Simulation summary

At the r2SCAN+rVV10 level, CrB (010) (Cmcm) grown on BiS2 (10-1) (C2/m) (remark: this method failed a lab check: work of separation) shows a work of separation W_sep of 2.98 J/m^2.